{"formula": "monoclinic As₇Au₈O₃₂P", "sg": "C2, monoclinic", "xc": "r2SCAN meta-GGA", "unit cell volume (96 atoms) [Å³]": 1463}
{"formula": "tetragonal Cu₃Sc", "sg": "I4/mmm, tetragonal", "xc": "DFT-LDA", "unit cell volume (Z = 2) [Å³]": 105.9}
{"formula": "rhombohedral CrN₄Ti₃", "sg": "R3̄m, rhombohedral", "xc": "DFT (PBEsol)", "unit cell volume (hexagonal axes) [Å³]": 217.7, "number of atoms in the cell": 24, "volume per atom [Å³]": 9.072}
{"formula": "monoclinic GeO₄Sn₃", "sg": "Cm, monoclinic", "xc": "DFT-LDA", "unit cell volume [Å³]": 256.1, "number of formula units Z": 2}
{"formula": "tetragonal HfO₂", "xc": "DFT (PBEsol)", "unit cell volume [Å³]": 65.37, "number of atoms in the cell": 6}
{"formula": "triclinic Cl₅N₂P", "sg": "P1, triclinic", "xc": "rev-vdW-DF2", "unit cell volume (8 atoms) [Å³]": 208.6}
{"formula": "o-N₄Zr₃", "xc": "r2SCAN+rVV10", "unit cell volume (28 atoms) [Å³]": 345.2}
{"formula": "monoclinic Li₂Se₃Ti", "sg": "C2/m, monoclinic", "xc": "r2SCAN meta-GGA", "unit cell volume [Å³]": 459.4, "number of atoms in the cell": 24, "volume per atom [Å³]": 19.14}
{"formula": "monoclinic Re₃Ta", "sg": "P2/m, monoclinic", "xc": "DFT (PBEsol)", "unit cell volume [Å³]": 61.04, "number of formula units Z": 1, "volume per atom [Å³]": 15.26}
{"formula": "tetragonal Ag₂CuGeS₄", "sg": "I4̄, tetragonal", "xc": "PET-OMat-S (machine-learned potential)", "unit cell volume [Å³]": 339.7, "number of atoms in the cell": 16, "volume per atom [Å³]": 21.23}
{"formula": "orthorhombic GaMgTiZn", "sg": "Pmmm, orthorhombic", "xc": "vdW-DF-cx", "unit cell volume [Å³]": 63.98, "number of atoms in the cell": 4}
{"formula": "YScZnIn", "sg": "P4/nmm", "xc": "PET-MAD-S 1.6 (machine-learned potential)", "unit cell volume (8 atoms) [Å³]": 180.0}
{"formula": "covellite CuS", "xc": "revPBE", "unit cell volume [Å³]": 214.8, "number of formula units Z": 6, "volume per atom [Å³]": 17.90}
{"formula": "tetragonal Cr₂HfV₅", "sg": "I4/mmm, tetragonal", "xc": "HSE06 hybrid DFT", "unit cell volume (Z = 2) [Å³]": 216.3}
{"formula": "cubic In₃Pu", "sg": "Pm3̄m, cubic", "xc": "MACE-MPA-0 (machine-learned potential)", "unit cell volume (Z = 1) [Å³]": 101.5}
{"formula": "Nb5Tl", "sg": "Cmmm", "xc": "r2SCAN meta-GGA", "unit cell volume (Z = 2) [Å³]": 223.4, "volume per atom [Å³]": 18.62}
{"formula": "trigonal AlAs₄Ga₃", "sg": "P3m1, trigonal", "xc": "r2SCAN+rVV10", "unit cell volume [Å³]": 180.6, "number of formula units Z": 1}
{"formula": "tetragonal CaH₂Pd", "sg": "P4/mmm, tetragonal", "xc": "DFT (PBEsol)", "unit cell volume [Å³]": 46.92, "number of atoms in the cell": 4}
{"formula": "IrRhAg6", "sg": "P-6m2", "xc": "PET-OMAD-S (machine-learned potential)", "unit cell volume [Å³]": 126.9, "number of atoms in the cell": 8}
{"formula": "monoclinic KPSeTe", "sg": "Cc, monoclinic", "xc": "r2SCAN meta-GGA", "unit cell volume [Å³]": 597.1, "number of formula units Z": 4}
{"formula": "tetragonal HfO₆Sr₂Zr", "sg": "P4/mcc, tetragonal", "xc": "DFT (PBEsol)", "unit cell volume [Å³]": 271.8, "number of atoms in the cell": 20, "volume per atom [Å³]": 13.59}
{"formula": "cubic BiCsNa₂", "sg": "Fm3̄m, cubic", "xc": "r2SCAN0", "unit cell volume [Å³]": 539.8, "number of atoms in the cell": 16}
{"formula": "rutile CuF₂", "sg": "P4₂/mnm, tetragonal", "xc": "DFT (PBEsol)", "remark": "not the ground state", "unit cell volume [Å³]": 67.33, "number of formula units Z": 2, "volume per atom [Å³]": 11.22}
{"formula": "orthorhombic AlMg₂N₄Sb", "sg": "Pmn2₁, orthorhombic", "xc": "HSE06 hybrid DFT", "unit cell volume [Å³]": 199.5, "number of atoms in the cell": 16}
{"formula": "trigonal Cd₁₅In₃N₁₉Zr₃₆", "sg": "P3m1, trigonal", "xc": "r2SCAN meta-GGA", "unit cell volume [Å³]": 1269, "number of formula units Z": 1}
{"formula": "trigonal C₂HfTa₃", "sg": "P3̄m1, trigonal", "xc": "r2SCAN meta-GGA", "unit cell volume (Z = 2) [Å³]": 172.3}
{"formula": "monoclinic C₂H₄N₄", "sg": "Cc, monoclinic", "xc": "r2SCAN+rVV10", "unit cell volume [Å³]": 372.8, "number of formula units Z": 4}
{"formula": "tetragonal ordered ZnTe₀.₂Se₀.₈", "sg": "I4̄m2, tetragonal", "xc": "HSE06 hybrid DFT", "unit cell volume (20 atoms) [Å³]": 486.2, "volume per atom [Å³]": 24.31}
{"formula": "rhombohedral CrMoO₇V", "sg": "R3, rhombohedral", "xc": "r2SCAN+U", "unit cell volume (hexagonal axes) [Å³]": 508.5, "number of atoms in the cell": 30}
{"formula": "trigonal BaGe₂Te₃", "sg": "P3̄m1, trigonal", "xc": "HSE06 hybrid DFT", "unit cell volume [Å³]": 190.8, "number of formula units Z": 1, "volume per atom [Å³]": 31.79}
{"formula": "monoclinic AsNbP", "sg": "C2/m, monoclinic", "xc": "r2SCAN meta-GGA", "unit cell volume (Z = 4) [Å³]": 204.3}
{"formula": "half-Heusler LuNiBi", "sg": "F-43m", "xc": "DFT (PBE)", "unit cell volume [Å³]": 267.0, "number of formula units Z": 4}